Calculated properties

## CaMg₂Pt [Pnma, no. 62], (0 1 1) face, CaMg-terminated, with Pt beneath
r2SCAN results
surface relaxation Δz of the outer Mg atoms (relative to the slab center, outward positive): -0.14 Å
surface relaxation Δz of the outer Ca atoms (relative to the slab center, outward positive): -0.03 Å

## Co₂TiGe [Fm-3m, no. 225], (1 0 0) face, terminated by half a plane of Co, with TiGe beneath
r2SCAN results
WF: 4.0 eV

## Zr₃C₂Si [P6₃/mmc, no. 194]
PET-MAD-S 1.6 (machine-learned potential) results
compression modulus: 163 GPa

## Ti₃Mn₄Ru₂Ge₃ [I4/mmm, no. 139], u: 7.0, double counting: fixed, bands: r2scan, kelvin: 600
r2SCAN+DMFT at 600 K with U = 7 eV and a fixed double counting results
DMFT magnetic-ion character of the band-edge states (lesser of the two edge values, 0 if there is no gap or a broad band defines it): 0.00 %

## Pd₂AuIn [P4/mmm, no. 123]
LDA results
remark: doubtful
mean carrier speed at the Fermi energy: 5.377 10⁵ m/s

## Nb₄VSn₂ [R-3m, no. 166]
r2SCAN + SOC results
net spin magnetization: 0.12 T

## Y₄Si₂O₇S₃ [I4₁/amd, no. 141]
r2SCAN results
sulfur 3p occupation number per atom: 4.8
S 3p-band center vs. VBM (occupied states): -1.67 eV

## SrGdAgSe2S [Cmcm]
r2SCAN+rVV10 results
effective mass of electrons: 0.82 m_0

## Na₂GeS₃ [P2₁/c, no. 14]
r2SCAN results
energy above hull (E_hull): 0.0 meV atom⁻¹
cohesive energy (E_coh): 3.48 eV/atom
ρ: 2.53 g/cc
observed: density = 2.6 g/cm³ (monoclinic, calculated from lattice parameters, X-ray)

## ordered ZnSn₀.₅Ge₀.₅As₂ [I-4, no. 82]
r2SCAN + SOC results
remark: The undoped crystal's own electrons and holes change the coefficient by 10 μV/K or more up to 10¹⁸ per cm³ at 600 K and up to 10¹⁹ at 900 K, and the second set's often at heavier doping and lower temperature too. Those values, of which some even have their sign reversed, hang on the gap, and on giving electrons and holes the same relaxation time. r2SCAN usually makes a gap too narrow. HSE06 gives these bands a gap of 0.82 eV
intrinsic electrical conductivity in the a direction divided by the relaxation time at room temperature: 0.00072 ×10¹⁸ per Ω m s
intrinsic electrical conductivity in the a direction divided by the relaxation time at 600 K: 0.073 ×10¹⁸ per Ω m s
intrinsic electrical conductivity in the a direction divided by the relaxation time at 900 K: 0.40 ×10¹⁸ per Ω m s
relaxation-time-normalized electrical conductivity of the undoped crystal parallel to the c axis at room temperature: 0.00070 ×10¹⁸ per Ω m s
relaxation-time-normalized electrical conductivity of the undoped crystal parallel to the c axis at 600 K: 0.071 ×10¹⁸ per Ω m s
relaxation-time-normalized electrical conductivity of the undoped crystal parallel to the c axis at 900 K: 0.38 ×10¹⁸ per Ω m s

## CdZn₂SeTe₂ [P2, no. 3]
r2SCAN results
mean atomic volume: 26 A^3/atom

## BaO2 [Cmce]
r2SCAN results
remark: has imaginary modes
wavenumber of the most imaginary phonon mode: -45 1/cm
upper limit of the phonon spectrum: 886 1/cm

## Fd-3m ZnGa2O4(110) on Fd-3m MgAl2O4(110)
r2SCAN+rVV10 with HSE06 band edges results
band offset VBM(film) − VBM(substrate): 0.261 eV
band offset CBM(film) − CBM(substrate): -2.59 eV

## AlOCl on PdSe2
HSE06 with r2SCAN's spin-orbit shift results
calculated E_g(bottom layer): 2.25 eV
calculated E_g(top layer): 7.51 eV

## RbZn4(BO3)3 [P2/c], O vacancy, site 4g at 0.04 0.25 0.89, in the growth that favours it most
r2SCAN with HSE06 band edges results
remark: further charges may be stable
defect formation energy ΔH_D,q (q = +2, E_F = E_V): -2.40 eV
defect formation energy ΔH_D,q (q = +1, E_F = E_V): 0.05 eV
defect formation energy ΔH_D,q (q = 0, E_F = E_V): 1.79 eV

## Fm-3m Ag(111) on P63/mmc Li3P(10-10)
r2SCAN+rVV10 results
remark: this method failed a lab check: work of separation
work of separation: 0.763 J m⁻²

## ordered AuIn₀.₅Ga₀.₅ [P2₁/m, no. 11]
r2SCAN results
Fermi-level DOS projected onto Au 5d orbitals (per eV per Au atom): 0.064
Fermi-level DOS projected onto In 5s orbitals (per eV per In atom): 0.095
Fermi-level DOS projected onto In 5p orbitals (per eV per In atom): 0.32
Fermi-level DOS projected onto Ga 4s orbitals (per eV per Ga atom): 0.090
Fermi-level DOS projected onto Ga 4p orbitals (per eV per Ga atom): 0.30

## ZnYGaSe₂STe [P1, no. 1], with the lattice vectors of ZnInGaSe₂STe
HSE06 results
minimum optical phonon frequency ω_min at the Γ point (imaginary modes negative): 48.02 1/cm

## rutile SnO₂, Al_Sn–N_O pair
PBE0 results
remark: Al_Sn–N_O(+3) has rearranged away from the named sites; N_O(+4) may not be converged; the host may rearrange around N_O(+4)
E_b (Al_Sn′ + N_O•••• ⇌ (Al_Sn–N_O)•••, positive = bound): 4.01 eV

## WO₃ [P-42₁m, no. 113]
HSE06@PBE results
calculated lowest direct bandgap: 2.697 eV
observed: WO3 (P21/c): smallest direct gap = 3.5 eV (direct optical gap, photoelectrochemical)

## CaZr₄S₈ [C2/m, no. 12]
r2SCAN results
imaginary part of the dielectric constant due to interband transitions at 3 eV: 5.1
imaginary part of the dielectric constant due to interband transitions at 5 eV: 4.6

## ordered MgCl₁.₅Br₀.₅ [Pmm2, no. 25]
TPSSh results
calculated lowest direct bandgap: 5.360 eV

## Ni2NbAl [Fm-3m]
r2SCAN results
D(E_F): 0.54 per eV per atom

## Na₂PbF₆ [P4₂/mnm, no. 136]
r2SCAN results
average Bader volume of Na: 8.2 Å^3
average Bader volume of Pb: 13.1 Å^3
average Bader volume of F: 17.5 Å^3